Computed values

formula	symmetry	theory	result
LaAg7Al5	Imm2	r2SCAN meta-GGA	5d orbital population per La atom (occupied states) 2.5; La 5d-band center vs. E_F (occupied states) -2.30 eV; 4f orbital population per La atom (occupied states) 0.1; La 4f-band center vs. E_F (occupied states) -2.44 eV; 4d orbital population per Ag atom (occupied states) 9.8; Ag 4d-band center vs. E_F (occupied states) -5.42 eV
La6RuRh2Ir	R3	r2SCAN meta-GGA	4d orbital population per Rh atom (occupied states) 8.4; Rh 4d-band center vs. E_F (occupied states) -2.51 eV; 5d orbital population per Ir atom (occupied states) 8.0; Ir 5d-band center vs. E_F (occupied states) -2.63 eV
Rb4Re6S13	C2/c	r2SCAN+rVV10	4p orbital population per Rb atom (occupied states) 6.0; mean energy of the filled rubidium 4p states measured from the valence band edge -11.08 eV; 5d orbital population per Re atom (occupied states) 5.5; mean energy of the filled rhenium 5d states measured from the valence band edge -3.54 eV; 3p orbital population per S atom (occupied states) 4.6; mean energy of the filled sulfur 3p states measured from the valence band edge -3.41 eV
Ti5Ta2Al2	C2/m	r2SCAN meta-GGA	3d orbital population per Ti atom (occupied states) 2.9; Ti 3d-band center vs. E_F (occupied states) -1.32 eV; 5d orbital population per Ta atom (occupied states) 4.1; Ta 5d-band center vs. E_F (occupied states) -1.80 eV; 3p orbital population per Al atom (occupied states) 2.6; Al 3p-band center vs. E_F (occupied states) -2.59 eV